Crystal; Symmetry; Method; Unit cell volume [Å³]; Number of formula units Z; Volume per atom [Å³]
NaNbO₂F₂; P2₁/c; r2SCAN+rVV10; 309.8; 4; 12.91